{"compound": "LiBeAlF6", "space_group": "P312", "method": "r2SCANh", "unit cell volume (9 atoms) [Å³]": 74.61}
{"compound": "Fe4CoNi3", "space_group": "Fmm2", "method": "PBEsol", "remark": "not the ground state", "unit cell volume (Z = 4) [Å³]": 335.7, "volume per atom [Å³]": 10.49}
{"compound": "La6Pd2In", "space_group": "Immm", "method": "r²SCAN", "unit cell volume (Z = 4) [Å³]": 1139}
{"compound": "Nd5Bi4Te", "space_group": "I4/m", "method": "r2SCAN+rVV10", "unit cell volume [Å³]": 671.8, "number of formula units Z": 2, "volume per atom [Å³]": 33.59}